{"formula": "Pa3TeBr7", "sg": "P3m1", "xc": "DFT-HSE06", "computed least direct gap [eV]": 0.66}